Simulation summary

As1 Bi1 Ni1 O5 in #2 by Boltzmann equation in the hybrid HSE06 (remark: without scattering by spins) → ratio of the best direction's lattice thermal conductivity to the worst's at 300 K by the Boltzmann equation in HSE06 1.46, lattice thermal conductivity in its worst direction at 300 K by the Boltzmann equation in HSE06 3.43 W/(m K), mean lattice thermal conductivity in HSE06 at 300 K 4.3 W/(m K)